Computed values

Compound; Symmetry; System; Method; Remark; Defect formation energy at mid-gap [eV]
Si; -; substitutional nickel dopant (Ni_Si), growth conditions giving the lowest defect formation energy; r2SCAN with HSE06 band edges; further charges may be stable; 2.65
Ca(N3)2; Fddd; interstitial H, in equilibrium with the phases into which the crystal would decompose; r2SCAN with HSE06 band edges; -; 1.86
L21 Ru₂TiSn; -; ruthenium vacancy (V_Ru), growth conditions giving the lowest defect formation energy; r2SCAN with HSE06 band edges; further charges may be stable; -0.66
Zn₃O(SO₄)₂; P2₁/m; lithium substituting for zinc (Li_Zn), 2e site, x = 0.37, y = 0.25, z = 0.26, in the growth limit that most favours the defect; r2SCAN with HSE06 band edges; further charges may be stable; 0.12
Ba₄SeS₃; Cmmm; fluorine substituting for selenium (F_Se), growth conditions giving the lowest defect formation energy; r2SCAN+rVV10 with HSE06 band edges; further charges may be stable; -0.77
Sn5(BF4)F9; P21/c; interstitial H, in the growth that favours it most; r2SCAN+rVV10 with HSE06 band edges; -; 1.44
Ba₂Ge; Pnma; germanium self-interstitial (Geᵢ), growth conditions giving the lowest defect formation energy; r2SCAN with HSE06 band edges; further charges may be stable; 1.30
InGa₂N₃; Cmc2₁; nitrogen on the indium site (N_In), in equilibrium with the competing phases the host would decompose into; r2SCAN with HSE06 band edges; -; 6.46
δ-GaSe; P63mc; F on Se's site, site 2a at 0 0 0.36, in the growth that favours it most; r2SCAN+rVV10 with HSE06 band edges; -; 1.66
orthorhombic SnSe; Pnma; Tm on Sn's site, in the growth that favours it most; r2SCAN+rVV10 with HSE06 band edges; further charges may be stable; 1.04
CuZn₂AlS₄; I4̄2m; fluorine substituting for sulfur (F_S), growth conditions giving the lowest defect formation energy; r2SCAN with HSE06 band edges; -; 2.09
LaYZn₂As₂O₂; P4mm; lithium substituting for zinc (Li_Zn), growth conditions giving the lowest defect formation energy; r2SCAN with HSE06 band edges; -; -0.21
α-Sr3(PO4)2; R-3m; interstitial H, in the growth that favours it most; r2SCAN with HSE06 band edges; -; 1.69
Ga₃AlSb₄; P4̄3m; antimony vacancy (V_Sb), growth conditions giving the lowest defect formation energy; r2SCAN+rVV10 with HSE06 band edges; further charges may be stable; 2.86
MgCdTe2; I-42d; F on Te's site, in the growth that favours it most; r2SCAN+rVV10 with HSE06 band edges; -; 1.66
Cs₃Pr₂PmS₆; C2/m; praseodymium on the promethium site (Pr_Pm), growth conditions giving the lowest defect formation energy; r2SCAN+rVV10 with HSE06 band edges; -; 0.00
RhF₃; R3̄c; copper interstitial (Cuᵢ), growth conditions giving the lowest defect formation energy; r2SCAN with HSE06 band edges; -; 2.41
Ca4P6O19; P-1; C on O's site, site 2i at 0.39 0.73 0.72, in the growth that favours it most; r2SCAN with HSE06 band edges; -; 3.08
Mg₃ZnSe₄; P4̄3m; lithium substituting for magnesium (Li_Mg), growth conditions giving the lowest defect formation energy; r2SCAN+rVV10 with HSE06 band edges; further charges may be stable; 0.26
Zn₂Si₂AsP₃; C2; oxygen substituting for arsenic (O_As), growth conditions giving the lowest defect formation energy; r2SCAN with HSE06 band edges; -; 2.08
Ag₂Al₂Te₃Se; C2; selenium vacancy (V_Se), growth conditions giving the lowest defect formation energy; r2SCAN+rVV10 with HSE06 band edges; -; 1.88
CaSi(BO3)2; R-3; B on Si's site, in the growth that favours it most; r2SCAN with HSE06 band edges; further charges may be stable; 2.05
SrTiO₃; R3̄c; lithium substituting for strontium (Li_Sr), growth conditions giving the lowest defect formation energy; r2SCAN with HSE06 band edges; By its imaginary polar vibration the perfect crystal would distort at 0 K, and these numbers are for the undistorted form; 1.10
hexagonal Li3P; P63/mmc; interstitial H, in the growth that favours it most; r2SCAN with HSE06 band edges; further charges may be stable; 1.21
In₃PO₄; P6₃; chlorine substituting for oxygen (Cl_O), Wyckoff 6c, x = 0.13, y = 0.55, z = 0.62, in the chemical potential limit that most favors the defect; r2SCAN with HSE06 band edges; -; 1.93
KBOF₂; P2₁/c; hydrogen interstitial (Hᵢ), growth conditions giving the lowest defect formation energy; r2SCAN with HSE06 band edges; -; 1.98
MgCd₃S₄; P4̄3m; sulfur self-interstitial (Sᵢ), growth conditions giving the lowest defect formation energy; r2SCAN+rVV10 with HSE06 band edges; -; 1.54
CuGa₃As₂Te₂; P4̄m2; copper vacancy (V_Cu), growth conditions giving the lowest defect formation energy; r2SCAN+rVV10 with HSE06 band edges; -; -0.23
BaSiF₆; R3̄m; boron substituting for silicon (B_Si), growth conditions giving the lowest defect formation energy; r2SCAN with HSE06 band edges; -; 0.09
Ti₂FePtSb₂; I4̄2d; arsenic substituting for antimony (As_Sb), growth conditions giving the lowest defect formation energy; r2SCAN with HSE06 band edges; -; 0.48
BaAu₂SnS₄; C222₁; gold vacancy (V_Au), growth conditions giving the lowest defect formation energy; r2SCAN+rVV10 with HSE06 band edges; further charges may be stable; 0.30
diopside (CaMgSi2O6); C2/c; Al on Si's site, in the growth that favours it most; r2SCAN with HSE06 band edges; -; -0.03